Simulation summary

With r2SCAN+rVV10, we obtain for AuSeBr (space group Pnma) an electron effective mass m* of 0.58 mₑ.

With LDA, we obtain for Ca2NCl (space group R-3m) an electron effective mass m* of 0.55 mₑ.

With SCAN+rVV10, we obtain for Ag$_2$MgHgF$_6$ (silver magnesium mercury fluoride) (space group R-3) an electron effective mass m* of 0.47 mₑ.

With r²SCAN, we obtain for Ca2Mg2PuN4 (space group C2/m) an electron effective mass m* of 0.61 mₑ.

Calculations on TlScSe2 (space group P63/mmc) with r2SCAN+rVV10 yield an electron effective mass m* of 1.00 mₑ.

Calculations on Na2HgAuBr6 (space group P1) with r2SCAN+rVV10 yield an electron effective mass m* of 6.90 mₑ.

With r2SCAN+rVV10, we obtain for TlKSiSe$_3$ (space group C2/m) an electron effective mass m* of 0.95 mₑ.

Calculations on C$_9$H$_9$BrCuN$_5$ (space group P-1) with r2SCAN+rVV10 yield an electron effective mass m* of 3.20 mₑ.

Calculations on GaCuC$_4$N$_4$ (space group P-43m) with r²SCAN yield an electron effective mass m* of 2.24 mₑ.

Calculations on Hf$_2$S$_3$Se (space group C2/m) with vdW-DF-C09 (remark: doubtful) yield an electron effective mass m* of 0.45 mₑ.

With r2SCAN+rVV10, we obtain for Cs3ScAs2 (space group Ibam) an electron effective mass m* of 0.55 mₑ.

With r2SCAN+rVV10, we obtain for K3Ho3US8 (space group R-3m, No. 166) an electron effective mass m* of 11.00 mₑ.

Calculations on In$_2$GaAlN$_4$ (indium gallium aluminum nitride) (space group I-4) with SCAN yield an electron effective mass m* of 0.14 mₑ.

Calculations on FrRb4F5 (space group C2/m) with r²SCAN yield an electron effective mass m* of 0.45 mₑ.

Calculations on CsCaVO$_4$ (cesium calcium vanadium oxide) (space group P2$_1$/m) with r²SCAN yield an electron effective mass m* of 6.60 mₑ.

Calculations on KDy(C2O4)(SO4)·H2O (space group P21/c) with r2SCAN+rVV10 yield an electron effective mass m* of 3.80 mₑ.

Calculations on Mg$_3$Cd$_2$S$_3$Se$_2$ (space group Imm2) (-0.8% biaxial strain parallel to (010)) with optB88-vdW yield an electron effective mass m* of 0.19 mₑ.

With r²SCAN, we obtain for Sr2BiTaO6 (space group P4mm) an electron effective mass m* of 1.20 mₑ.

Calculations on Y$_2$S$_2$BrCl (space group Pmm2) with r2SCAN+rVV10 yield an electron effective mass m* of 0.96 mₑ.

Calculations on Eu(NH3)2Cl2 (space group C2/m, No. 12) with r2SCAN+rVV10 yield an electron effective mass m* of 0.46 mₑ.

Calculations on Na$_2$NbF$_7$ (sodium niobium fluoride) (space group C2/c) with r²SCAN yield an electron effective mass m* of 46.00 mₑ.

Calculations on RbKCuP (rubidium potassium copper phosphide) (space group P2$_1$/m) with PBEsol yield an electron effective mass m* of 0.38 mₑ.

With r2SCAN+U, we obtain for InTi$_2$P$_3$O$_{12}$ (space group R-3c) an electron effective mass m* of 9.50 mₑ.

Calculations on LT-PtTiGe (uniaxially strained by +0.75% along [110]) with HSE06 (remark: doubtful) yield an electron effective mass m* of 1.56 mₑ.

Calculations on MgAlGaSe$_4$ (magnesium aluminum gallium selenide) (space group P222) (superlattice with a 1 + 1 repeat) with HSE06 yield an electron effective mass m* of 0.21 mₑ.

With PBEsol, we obtain for MgY$_2$HfO$_6$ (magnesium yttrium hafnium oxide) (space group R-3) an electron effective mass m* of 0.61 mₑ.

With r2SCAN+D3(BJ)+SOC, we obtain for HgCu$_2$SiSeS$_2$Te (space group Cm) (uniaxially strained by +1% along [001]) (remark: doubtful) an electron effective mass m* of 0.15 mₑ.

Calculations on AgRbSiBr$_6$ (space group P312) with PBEsol+D3(BJ) yield an electron effective mass m* of 0.66 mₑ.

With r2SCAN+U, we obtain for FeZnP$_2$O$_7$ (space group P2$_1$/c) an electron effective mass m* of 6.30 mₑ.

Calculations on Ga2AlBN4 (space group P-42m) with r²SCAN yield an electron effective mass m* of 0.29 mₑ.

With r2SCAN+U, we obtain for U$_2$O$_9$P$_2$ (space group Cmce) an electron effective mass m* of 30.00 mₑ.

Calculations on InP (indium phosphide) (space group P4$_2$/mnm) with r2SCAN+rVV10 yield an electron effective mass m* of 0.10 mₑ. In experiments on InP (zincblende, F-43m), the electron mass is 0.078 m_e.